Calculated properties

strontium titanium fluoride SrTiF6 (R-3m, #166), biaxial ε∥ = -0.75%, (0001) plane / SOGGA / lowest ω_opt(Γ) (< 0 if imaginary) -50.08 cm⁻¹ / mean clamped-ion dielectric constant 2.704 / directionally averaged long-wavelength refractive index 1.644 / double refraction (ne − no) 0.043
L11 CuNi (R-3m) / EAM (force field) / lowest ω_opt(Γ) (< 0 if imaginary) 130.5 cm⁻¹